Task: estimate the PET-OMat-S (machine-learned potential) result for TiNb2Mn3 [P4/mmm].
Answer: lowest optical phonon at the zone centre (negative if imaginary) 95.19 cm⁻¹

Q: What does r²SCAN give for La6CoIn2C [R-3]?
A: The nearest neighbours (La–C) is 2.61 Å, the nearest neighbours (La–Co) is 2.74 Å and the nearest neighbours (La–In) is 3.40 Å.

Task: estimate the r²SCAN+rVV10 result for C12H8F2OS [P-1].
Answer: quadrupole coupling size (S) 28.2 MHz and highest NQR line (S) 14.2 MHz

Task: estimate the r²SCAN+rVV10 result for the (101) surface plane of LiPt2Al [I4/mmm].
Answer: surface energy 1.99 J/m2

Task: estimate the r²SCAN shifted to the HSE06 gap result for Cu2S [R-3m].
Answer: computed onset above band gap 0.08 eV, onset of direct absorption at 10 per μm 2.16 eV, direct absorption at 589 nm 8.1 per μm and efficiency of an ideal solar cell 0.5 μm thick by direct absorption 21.3 %

Task: estimate the r²SCAN+U result for MnWO4 [P2_1/c].
Answer: distance to the next valence band of its spin 0.00 eV

Task: estimate the r²SCAN+rVV10 result for Tl4UTe5 [I4/m].
Answer: nearest neighbours (U–Te) 3.06 Å and nearest neighbours (Tl–Te) 3.13 Å

Task: estimate the r²SCAN result for the 193Ir Mössbauer spectrum of MgRuIrSb [F-43m].
Answer: isomer shift against Ir metal (Ir) -1.06 mm/s and quadrupole splitting (Ir) 0.00 mm/s

Task: estimate the r²SCAN+U result for CrVF6 [R-3].
Answer: net moment 0.62 μB/atom

Task: estimate the r²SCAN result for Th2Ta2O9 [C222_1].
Answer: elastic constant (C44) 86.9 GPa, elastic constant (C55) 77.6 GPa and elastic constant (C66) 58.9 GPa

Task: estimate the r²SCAN+rVV10 result for BiSc5Te4 [Immm].
Answer: colour CIELAB (L*) 59, colour CIELAB (a*) 2, colour CIELAB (b*) -5 and colour CIELAB (C*) 5

Q: What does HSE06 give for CaCd2ZnS4 [R3m]?
A: The lowest optical phonon at the zone centre (negative if imaginary) is 28.28 cm⁻¹.

Q: What does r²SCAN+U give for RbPuRuO6 [Imma]?
A: The sizes of spin moments (with spin-orbit coupling, Pu) is 2.01 μB, the sizes of spin moments (with spin-orbit coupling, Ru) is 1.21 μB and the net spin moment (with spin-orbit coupling) is 1.92 μB per formula unit.

Task: estimate the r²SCAN result for LuTa3O9 [Pnma].
Answer: isochoric specific heat at 298 K 0.280 J/(g K)

Q: What does r²SCAN give for Ga5As3S3 [Pmm2] (remark: signs depend on the cell's orientation)?
A: The Pockels coefficient (r51) is -2.14 pm/V, the Pockels coefficient (r23) is 2.04 pm/V, the Pockels coefficient (r42) is 2.00 pm/V, the Pockels coefficient (r13) is -1.88 pm/V and the Pockels coefficient (r33) is -0.15 pm/V.

Q: What does r²SCAN with HSE06 band edges give for Re_Mo in Mg2Mo3O8 [P6_3mc] (remark: further charges may be stable)?
A: The emission width at 300 K (hole capture at charge 0) is 0.47 eV.